Q: What does PBEsol give for YFeCd₅ in P4/mmm, no. 123 (remark: not the ground state)?
A: The unit cell volume (7 atoms) is 150.1 Å³.

Q: What does r2SCAN give for TaNiP in Pnma?
A: The unit cell volume (Z = 4) is 152.9 Å³.

Task: estimate the SevenNet-0 (machine-learned potential) result for titanium orthosilicate in I4̄, no. 82.
Answer: unit cell volume (Z = 2) 250.6 Å³ and volume per atom 20.89 Å³

Q: What does PET-OMAD-S (machine-learned potential) give for half-Heusler ScNiSb?
A: The unit cell volume (12 atoms) is 219.9 Å³.

Q: What does PBEsol give for BaLaAuS₃ in Cmcm, no. 63?
A: The unit cell volume (24 atoms) is 597.1 Å³.

Task: estimate the revPBE+D3 result for anatase titanium(IV) oxide.
Answer: unit cell volume 136.9 Å³ and number of formula units Z 4

Q: What does mBEEF give for Ir₂Cu₂Pd in R3̄m, no. 166?
A: The unit cell volume (hexagonal axes, 15 atoms) is 195.8 Å³ and the volume per atom is 13.05 Å³.

Task: estimate the r2SCAN result for Ti₃N₂ in R3̄c, no. 167.
Answer: unit cell volume (hexagonal axes) 335.5 Å³ and number of atoms in the cell 30

Task: estimate the PET-OMat-S (machine-learned potential) result for Ag₃AlGa₂S₆ in P31m, no. 157.
Answer: unit cell volume (Z = 1) 231.3 Å³

Q: What does PET-OMAD-S (machine-learned potential) give for Au₄InGe in R3, no. 146?
A: The unit cell volume (hexagonal axes) is 322.5 Å³ and the number of atoms in the cell is 18.

Task: estimate the HSE06 result for MgInI₂Cl in P4/mmm, no. 123.
Answer: unit cell volume (Z = 1) 166.5 Å³

Task: estimate the HSE06 result for MnFe₂Pb₃ in Cmmm, no. 65.
Answer: unit cell volume (12 atoms) 268.2 Å³

Q: What does r2SCAN give for NaPb in Pm3̄m, no. 221?
A: The unit cell volume is 54.43 Å³ and the number of formula units Z is 1.

Q: What does mBEEF give for Ca₄MgTe₃S₂ in Imm2, no. 44?
A: The unit cell volume is 565.6 Å³ and the number of formula units Z is 2.

Task: estimate the PET-OMAD-S (machine-learned potential) result for Sr₂AuSb in Amm2, no. 38.
Answer: unit cell volume (8 atoms) 245.9 Å³

Q: What does PBEsol give for NiAl2 in P-3m1?
A: The unit cell volume (Z = 1) is 40.57 Å³.

Q: What does PBEsol give for AgCuPdSn in Pmn2₁, no. 31?
A: The unit cell volume is 127.1 Å³ and the number of atoms in the cell is 8.

Q: What does r2SCAN give for AlB₃P₂As₂ in Cmm2, no. 35?
A: The unit cell volume is 237.9 Å³ and the number of atoms in the cell is 16.

Q: What does r2SCAN give for LiZrIrSi in F4̄3m, no. 216?
A: The unit cell volume is 236.4 Å³ and the number of atoms in the cell is 16.

Q: What does PBEsol give for CoRu in P6₃/mmc, no. 194?
A: The unit cell volume (4 atoms) is 47.83 Å³ and the volume per atom is 11.96 Å³.

Q: What does r2SCAN give for Co₇IrPt₂₄ in Pm3̄m, no. 221?
A: The unit cell volume is 465.9 Å³ and the number of formula units Z is 1.

Task: estimate the SevenNet-0 (machine-learned potential) result for Ba4LiAg3Cu4As8 in I-42m.
Answer: unit cell volume 868.5 Å³, number of atoms in the cell 40 and volume per atom 21.71 Å³

Task: estimate the PET-OMAD-S (machine-learned potential) result for In₄BPSb₄ in R3m, no. 160.
Answer: unit cell volume (hexagonal axes, 30 atoms) 873.3 Å³ and volume per atom 29.11 Å³

Task: estimate the PBEsol result for AlPt in P4/mmm, no. 123.
Answer: unit cell volume (2 atoms) 28.66 Å³

Task: estimate the r2SCAN result for bct indium metal.
Answer: unit cell volume (2 atoms) 52.46 Å³

Task: estimate the r2SCAN+rVV10 result for K5(O2)Br3 in C2/m.
Answer: unit cell volume 600.8 Å³ and number of atoms in the cell 20

Q: What does SG4 give for Mo₁₂As₃P in Fm3̄, no. 202?
A: The unit cell volume is 935.8 Å³ and the number of atoms in the cell is 64.

Task: estimate the PET-MAD-S 1.6 (machine-learned potential) result for AgLi₂AsTe₄ in I4̄2m, no. 121.
Answer: unit cell volume (Z = 2) 479.6 Å³ and volume per atom 29.97 Å³

Task: estimate the r2SCAN+rVV10 result for La₄Se₄I in I4/m, no. 87.
Answer: unit cell volume 575.6 Å³ and number of formula units Z 2

Q: What does r2SCAN give for LiLu₃Co₂C₃ in Cccm, no. 66?
A: The unit cell volume (Z = 4) is 524.9 Å³ and the volume per atom is 14.58 Å³.

Task: estimate the r2SCAN+rVV10 result for WBi₃ in R3̄m, no. 166.
Answer: unit cell volume (hexagonal axes, Z = 6) 677.8 Å³

Q: What does r2SCAN give for In₂Al₄N₃As₃ in Cm, no. 8?
A: The unit cell volume is 418.9 Å³, the number of formula units Z is 2 and the volume per atom is 17.46 Å³.